Calculated properties

With r2SCAN + spin-orbit coupling, we obtain for positive charge carriers (holes) in Y<sub>2</sub>ScIn<sub>3</sub>Te<sub>6</sub> (C2/m) (remark: The undoped crystal's own electrons and holes change the coefficient by 10 μV/K or more up to 10¹⁹ per cm³ at 300 K, up to 10¹⁹ at 600 K and up to 10²⁰ at 900 K, and the second set's often at heavier doping and lower temperature too. Those values, of which some even have their sign reversed, hang on the overlap, and on giving electrons and holes the same relaxation time. r2SCAN can close a real gap. HSE06 gives these bands no gap) a Seebeck coefficient (1e+18 cm⁻³ doping, 300 K) of -31 μV K⁻¹, a Seebeck coefficient (1e+19 cm⁻³ doping, 300 K) of -21 μV K⁻¹ and a Seebeck coefficient (1e+20 cm⁻³ doping, 300 K) of 25 μV K⁻¹.
Calculations on conduction electrons in CsNa<sub>3</sub>Li<sub>12</sub>Ge<sub>4</sub>O<sub>16</sub> (I4/m) with HSE06 + spin-orbit coupling yield a Seebeck coefficient (1e+18 cm⁻³ doping, 300 K) of -402 μV K⁻¹, a Seebeck coefficient (1e+19 cm⁻³ doping, 300 K) of -212 μV K⁻¹ and a Seebeck coefficient (1e+20 cm⁻³ doping, 300 K) of -68 μV K⁻¹.
With r2SCAN + spin-orbit coupling, we obtain for conduction electrons in RbSH (rubidium hydrosulfide) (P2<sub>1</sub>/m) a Seebeck coefficient (1e+18 cm⁻³ doping, 300 K) of -379 μV K⁻¹, a Seebeck coefficient (1e+19 cm⁻³ doping, 300 K) of -191 μV K⁻¹ and a Seebeck coefficient (1e+20 cm⁻³ doping, 300 K) of -58 μV K⁻¹.
With r2SCAN + spin-orbit coupling, we obtain for conduction electrons in LiClO<sub>4</sub> (lithium perchlorate) (Pnma) a Seebeck coefficient (1e+18 cm⁻³ doping, 300 K) of -474 μV K⁻¹, a Seebeck coefficient (1e+19 cm⁻³ doping, 300 K) of -280 μV K⁻¹, a Seebeck coefficient (1e+20 cm⁻³ doping, 300 K) of -110 μV K⁻¹ and a Seebeck coefficient (1e+21 cm⁻³ doping, 300 K) of -31 μV K⁻¹.
Calculations on conduction electrons in BaLaAgTeS<sub>2</sub> (Cmcm) with r2SCAN + spin-orbit coupling yield a Seebeck coefficient (1e+18 cm⁻³ doping, 300 K) of -513 μV K⁻¹, a Seebeck coefficient (1e+19 cm⁻³ doping, 300 K) of -316 μV K⁻¹, a Seebeck coefficient (1e+20 cm⁻³ doping, 300 K) of -133 μV K⁻¹ and a Seebeck coefficient (1e+21 cm⁻³ doping, 300 K) of -29 μV K⁻¹.
Calculations on electrons in Sr3O(CO4) (I4/mcm) with HSE06 + spin-orbit coupling yield a Seebeck coefficient (1e+18 cm⁻³ doping, 300 K) of -724 μV K⁻¹, a Seebeck coefficient (1e+19 cm⁻³ doping, 300 K) of -526 μV K⁻¹, a Seebeck coefficient (1e+20 cm⁻³ doping, 300 K) of -329 μV K⁻¹ and a Seebeck coefficient (1e+21 cm⁻³ doping, 300 K) of -138 μV K⁻¹.
With r2SCAN + spin-orbit coupling, we obtain for conduction electrons in CaZrN<sub>2</sub> (R-3m) (remark: The undoped crystal's own electrons and holes change the coefficient by 10 μV/K or more up to 10¹⁸ per cm³ at 900 K, and the second set's often at heavier doping and lower temperature too. Those values hang on the gap, and on giving electrons and holes the same relaxation time. r2SCAN usually makes a gap too narrow. HSE06 gives these bands a gap of 1.38 eV) a Seebeck coefficient (1e+18 cm⁻³ doping, 300 K) of -472 μV K⁻¹, a Seebeck coefficient (1e+19 cm⁻³ doping, 300 K) of -277 μV K⁻¹, a Seebeck coefficient (1e+20 cm⁻³ doping, 300 K) of -109 μV K⁻¹ and a Seebeck coefficient (1e+21 cm⁻³ doping, 300 K) of -28 μV K⁻¹.
With HSE06 + spin-orbit coupling, we obtain for conduction electrons in ScNbSi<sub>2</sub>O<sub>8</sub> (I-4m2) a Seebeck coefficient (1e+18 cm⁻³ doping, 300 K) of -691 μV K⁻¹, a Seebeck coefficient (1e+19 cm⁻³ doping, 300 K) of -493 μV K⁻¹, a Seebeck coefficient (1e+20 cm⁻³ doping, 300 K) of -297 μV K⁻¹ and a Seebeck coefficient (1e+21 cm⁻³ doping, 300 K) of -125 μV K⁻¹.
Calculations on positive charge carriers (holes) in TiO(SO<sub>4</sub>) (titanium oxysulfate) (Pnma) with r2SCAN + spin-orbit coupling yield a Seebeck coefficient (1e+18 cm⁻³ doping, 300 K) of 692 μV K⁻¹, a Seebeck coefficient (1e+19 cm⁻³ doping, 300 K) of 493 μV K⁻¹, a Seebeck coefficient (1e+20 cm⁻³ doping, 300 K) of 295 μV K⁻¹ and a Seebeck coefficient (1e+21 cm⁻³ doping, 300 K) of 98 μV K⁻¹.
With HSE06 + spin-orbit coupling, we obtain for conduction electrons in UB<sub>2</sub>O<sub>6</sub> (uranyl metaborate) (C2/c) (remark: The electrons are so heavy that they may hop rather than move in bands, which the calculation assumes) a Seebeck coefficient (1e+18 cm⁻³ doping, 300 K) of -907 μV K⁻¹, a Seebeck coefficient (1e+19 cm⁻³ doping, 300 K) of -709 μV K⁻¹, a Seebeck coefficient (1e+20 cm⁻³ doping, 300 K) of -510 μV K⁻¹ and a Seebeck coefficient (1e+21 cm⁻³ doping, 300 K) of -313 μV K⁻¹.
Calculations on conduction electrons in TiPtSi (F-43m) with r2SCAN + spin-orbit coupling (remark: The undoped crystal's own electrons and holes change the coefficient by 10 μV/K or more up to 10¹⁸ per cm³ at 900 K, and the second set's often at heavier doping and lower temperature too. Those values hang on the gap, and on giving electrons and holes the same relaxation time. HSE06 gives these bands a gap of 1.55 eV) yield a Seebeck coefficient (1e+18 cm⁻³ doping, 300 K) of -526 μV K⁻¹, a Seebeck coefficient (1e+19 cm⁻³ doping, 300 K) of -329 μV K⁻¹, a Seebeck coefficient (1e+20 cm⁻³ doping, 300 K) of -150 μV K⁻¹ and a Seebeck coefficient (1e+21 cm⁻³ doping, 300 K) of -40 μV K⁻¹.
With HSE06 + spin-orbit coupling, we obtain for positive charge carriers (holes) in InNbB<sub>2</sub>O<sub>6</sub> (Pmn2<sub>1</sub>) a Seebeck coefficient (1e+18 cm⁻³ doping, 300 K) of 588 μV K⁻¹, a Seebeck coefficient (1e+19 cm⁻³ doping, 300 K) of 390 μV K⁻¹, a Seebeck coefficient (1e+20 cm⁻³ doping, 300 K) of 203 μV K⁻¹ and a Seebeck coefficient (1e+21 cm⁻³ doping, 300 K) of 69 μV K⁻¹.
Calculations on conduction electrons in Sn<sub>5</sub>O<sub>2</sub>(PO<sub>4</sub>)<sub>2</sub> (P-1) with r2SCAN + spin-orbit coupling yield a Seebeck coefficient (1e+18 cm⁻³ doping, 300 K) of -508 μV K⁻¹, a Seebeck coefficient (1e+19 cm⁻³ doping, 300 K) of -310 μV K⁻¹, a Seebeck coefficient (1e+20 cm⁻³ doping, 300 K) of -117 μV K⁻¹ and a Seebeck coefficient (1e+21 cm⁻³ doping, 300 K) of -33 μV K⁻¹.
With HSE06 + spin-orbit coupling, we obtain for electrons in LuAl3C3 (P63/mmc) a Seebeck coefficient (1e+18 cm⁻³ doping, 300 K) of -470 μV K⁻¹, a Seebeck coefficient (1e+19 cm⁻³ doping, 300 K) of -275 μV K⁻¹, a Seebeck coefficient (1e+20 cm⁻³ doping, 300 K) of -107 μV K⁻¹ and a Seebeck coefficient (1e+21 cm⁻³ doping, 300 K) of -31 μV K⁻¹.
With HSE06 + spin-orbit coupling, we obtain for conduction electrons in BaAsS<sub>2</sub> (P2<sub>1</sub>/c) a Seebeck coefficient (1e+18 cm⁻³ doping, 300 K) of -528 μV K⁻¹, a Seebeck coefficient (1e+19 cm⁻³ doping, 300 K) of -332 μV K⁻¹, a Seebeck coefficient (1e+20 cm⁻³ doping, 300 K) of -152 μV K⁻¹ and a Seebeck coefficient (1e+21 cm⁻³ doping, 300 K) of -32 μV K⁻¹.
With HSE06 + spin-orbit coupling, we obtain for positive charge carriers (holes) in BaAs<sub>2</sub>O<sub>6</sub> (P-31m) a Seebeck coefficient (1e+18 cm⁻³ doping, 300 K) of 777 μV K⁻¹, a Seebeck coefficient (1e+19 cm⁻³ doping, 300 K) of 578 μV K⁻¹, a Seebeck coefficient (1e+20 cm⁻³ doping, 300 K) of 380 μV K⁻¹ and a Seebeck coefficient (1e+21 cm⁻³ doping, 300 K) of 186 μV K⁻¹.
Calculations on conduction electrons in Ag<sub>2</sub>MgSiSe<sub>3</sub>S (Cm) with HSE06 + spin-orbit coupling yield a Seebeck coefficient (1e+18 cm⁻³ doping, 300 K) of -285 μV K⁻¹, a Seebeck coefficient (1e+19 cm⁻³ doping, 300 K) of -115 μV K⁻¹ and a Seebeck coefficient (1e+20 cm⁻³ doping, 300 K) of -30 μV K⁻¹.
Calculations on conduction electrons in NaSn(C<sub>2</sub>O<sub>4</sub>)F·H<sub>2</sub>O (P-1) with r2SCAN + spin-orbit coupling (remark: The electrons are so heavy that they may hop rather than move in bands, which the calculation assumes) yield a Seebeck coefficient (1e+18 cm⁻³ doping, 300 K) of -708 μV K⁻¹, a Seebeck coefficient (1e+19 cm⁻³ doping, 300 K) of -510 μV K⁻¹, a Seebeck coefficient (1e+20 cm⁻³ doping, 300 K) of -314 μV K⁻¹ and a Seebeck coefficient (1e+21 cm⁻³ doping, 300 K) of -129 μV K⁻¹.
With r2SCAN + spin-orbit coupling, we obtain for positive charge carriers (holes) in BaPtTeO<sub>6</sub> (P312) (remark: The holes are so heavy that they may hop rather than move in bands, which the calculation assumes) a Seebeck coefficient (1e+18 cm⁻³ doping, 300 K) of 734 μV K⁻¹, a Seebeck coefficient (1e+19 cm⁻³ doping, 300 K) of 536 μV K⁻¹, a Seebeck coefficient (1e+20 cm⁻³ doping, 300 K) of 341 μV K⁻¹ and a Seebeck coefficient (1e+21 cm⁻³ doping, 300 K) of 166 μV K⁻¹.
Calculations on holes in K2AgBi (Cmcm) with HSE06 + spin-orbit coupling yield a Seebeck coefficient (1e+18 cm⁻³ doping, 300 K) of 631 μV K⁻¹, a Seebeck coefficient (1e+19 cm⁻³ doping, 300 K) of 433 μV K⁻¹, a Seebeck coefficient (1e+20 cm⁻³ doping, 300 K) of 236 μV K⁻¹ and a Seebeck coefficient (1e+21 cm⁻³ doping, 300 K) of 73 μV K⁻¹.
Calculations on positive charge carriers (holes) in orthorhombic lanthanum tantalate with HSE06 + spin-orbit coupling yield a Seebeck coefficient (1e+18 cm⁻³ doping, 300 K) of 738 μV K⁻¹, a Seebeck coefficient (1e+19 cm⁻³ doping, 300 K) of 540 μV K⁻¹, a Seebeck coefficient (1e+20 cm⁻³ doping, 300 K) of 342 μV K⁻¹ and a Seebeck coefficient (1e+21 cm⁻³ doping, 300 K) of 149 μV K⁻¹.
Calculations on positive charge carriers (holes) in HgCd<sub>2</sub>O<sub>3</sub> (Imm2) with r2SCAN + spin-orbit coupling (remark: The undoped crystal's own electrons and holes change the coefficient by 10 μV/K or more up to 10²⁰ per cm³ at 300 K, up to 10²⁰ at 600 K and up to 10²¹ at 900 K, and the second set's often at heavier doping and lower temperature too. Those values, of which some even have their sign reversed, hang on the gap, and on giving electrons and holes the same relaxation time. r2SCAN usually makes a gap too narrow. HSE06 gives these bands a gap of 0.29 eV) yield a Seebeck coefficient (1e+18 cm⁻³ doping, 300 K) of -87 μV K⁻¹, a Seebeck coefficient (1e+19 cm⁻³ doping, 300 K) of -25 μV K⁻¹, a Seebeck coefficient (1e+20 cm⁻³ doping, 300 K) of 219 μV K⁻¹ and a Seebeck coefficient (1e+21 cm⁻³ doping, 300 K) of 106 μV K⁻¹.
Calculations on positive charge carriers (holes) in KNOF<sub>2</sub> (Pnma) with r2SCAN + spin-orbit coupling (remark: The holes are so heavy that they may hop rather than move in bands, which the calculation assumes) yield a Seebeck coefficient (1e+18 cm⁻³ doping, 300 K) of 877 μV K⁻¹, a Seebeck coefficient (1e+19 cm⁻³ doping, 300 K) of 678 μV K⁻¹, a Seebeck coefficient (1e+20 cm⁻³ doping, 300 K) of 480 μV K⁻¹ and a Seebeck coefficient (1e+21 cm⁻³ doping, 300 K) of 281 μV K⁻¹.
With r2SCAN + spin-orbit coupling, we obtain for positive charge carriers (holes) in Ba<sub>3</sub>GeO<sub>5</sub> (I4/mcm) a Seebeck coefficient (1e+18 cm⁻³ doping, 300 K) of 732 μV K⁻¹, a Seebeck coefficient (1e+19 cm⁻³ doping, 300 K) of 534 μV K⁻¹, a Seebeck coefficient (1e+20 cm⁻³ doping, 300 K) of 339 μV K⁻¹ and a Seebeck coefficient (1e+21 cm⁻³ doping, 300 K) of 157 μV K⁻¹.